FeScSi$_2$ (space group Pbam, orthorhombic) / r2SCAN / elastic constant (C44) 81.0 GPa / elastic constant (C55) 113 GPa / elastic constant (C66) 87.2 GPa
CdCu$_2$SiTe$_2$S$_2$ (space group Fmm2, orthorhombic) / HSE06 with spin–orbit coupling / undoped Seebeck coefficient (600 K) -428 μV/K / undoped Seebeck coefficient (900 K) -296 μV/K
InWTiC (space group P6$_3$mc, hexagonal) / HSE06 / elastic constant C33 309.6 GPa / elastic constant C44 117.0 GPa / Poisson's ratio (Hill average) 0.229 / longitudinal speed of sound in a polycrystal 5.692 km/s / transverse speed of sound in a polycrystal 3.376 km/s / elastic Debye temperature 457.1 K
Co$_2$LaGe$_2$ (space group I4/mmm, tetragonal), (001)-oriented surface, outermost layer a half-occupied layer of La, subsurface Ge / r2SCAN / work function 2.0 eV